First-principles data

When hexagonal Cu<sub>3</sub>Mn<sub>3</sub>As<sub>2</sub>P (P-62m) is calculated with r2SCAN, the magnetic moment per atom is 0.55 μB per atom.
When rhombohedral ZrHfNaTe<sub>3</sub> (R3m) is calculated with PBEsol, the magnetic moment per atom is 0.00 μB per atom.
When monoclinic Sc<sub>2</sub>SbS<sub>3</sub>Br<sub>3</sub> (P2<sub>1</sub>/m) is calculated with r²SCAN+D4, the magnetic moment per atom is 0.00 μB per atom.
When tetragonal Ca<sub>2</sub>SrBN<sub>3</sub> (P4/mmm) is calculated with r2SCAN, the magnetic moment per atom is 0.00 μB per atom.
When tetragonal AlCaGeH (P4/nmm) is calculated with r²SCAN+rVV10, the magnetic moment per atom is 0.00 μB per atom.
When CsIBr2 (R-3m) is calculated with r²SCAN+rVV10, the magnetic moment per atom is 0.00 μB per atom.
When Fe2BrF5 (Imm2) is calculated with r²SCAN+rVV10, the magnetic moment per atom is 0.00 μB per atom.
We ran r²SCAN+rVV10 on Ag3GeS3Cl (Cmc21) and found that its magnetic moment per atom is 0.00 μB per atom.
We ran r2SCAN on tetragonal Th<sub>2</sub>La (P4/nmm) and found that its magnetic moment per atom is 0.00 μB per atom.
When tetragonal KBBr<sub>4</sub> (P4/nbm) is calculated with r2SCAN, the magnetic moment per atom is 0.00 μB per atom.
When orthorhombic Pt<sub>5</sub>BaGe<sub>3</sub> (Cmcm) is calculated with r2SCAN, the magnetic moment per atom is 0.00 μB per atom.
When trigonal LiNa<sub>2</sub>I<sub>5</sub> (P-3m1) is calculated with r²SCAN+rVV10, the magnetic moment per atom is 0.00 μB per atom.